First-principles data

[a learned potential, on slabs that it relaxed and DFT didn't] Ta2W3Mo2As2 in I4/mmm: area-weighted surface energy of the Wulff shape (MLIP-relaxed slabs, no DFT relaxation) = 1.23 J m⁻², surface area share of the dominant form in the equilibrium morphology (slabs relaxed by ML potential, not DFT) = 68 %, Wulff shape flatness (MLIP-relaxed slabs, no DFT relaxation) = 4.08, elongation of the equilibrium crystal shape from slabs relaxed with a machine-learned potential rather than DFT = 1, sphericity of the equilibrium crystal shape from slabs relaxed with a machine-learning potential rather than DFT = 0.66
[a learned potential, on slabs that it relaxed and DFT didn't] monoclinic WCaSr₂O₆: area-weighted surface energy of the Wulff shape (MLIP-relaxed slabs, no DFT relaxation) = 1.28 J m⁻², surface area share of the dominant form in the equilibrium morphology (slabs relaxed by ML potential, not DFT) = 21 %, Wulff shape flatness (MLIP-relaxed slabs, no DFT relaxation) = 1.02, elongation of the equilibrium crystal shape from slabs relaxed with a machine-learned potential rather than DFT = 1.01, sphericity of the equilibrium crystal shape from slabs relaxed with a machine-learning potential rather than DFT = 0.96
[a learned potential, on slabs that it relaxed and DFT didn't] ZnNi₁₂O₁₆H₁₀F₄ in C2/m: area-weighted surface energy of the Wulff shape (MLIP-relaxed slabs, no DFT relaxation) = 0.58 J m⁻², surface area share of the dominant form in the equilibrium morphology (slabs relaxed by ML potential, not DFT) = 27 %, Wulff shape flatness (MLIP-relaxed slabs, no DFT relaxation) = 1.33, elongation of the equilibrium crystal shape from slabs relaxed with a machine-learned potential rather than DFT = 1.81, sphericity of the equilibrium crystal shape from slabs relaxed with a machine-learning potential rather than DFT = 0.84